| Crystal | Space group | Functional | Result |
|---|---|---|---|
| Zr4TiN5 | R-3m, rhombohedral | DFT (r2SCAN) | unit cell volume (hexagonal axes) 346.8 Å³; number of atoms in the cell 30 |
| monazite-type calcium sulphate | - | DFT (r2SCAN) | unit cell volume (Z = 4) 284.9 Å³ |
| Ge3Si2C | I-4m2, tetragonal | DFT (r2SCAN) | unit cell volume (Z = 2) 216.1 Å³; volume per atom 18.00 Å³ |
| K2AgBi | Cmcm, orthorhombic | DFT (r2SCAN) | unit cell volume (16 atoms) 572.6 Å³ |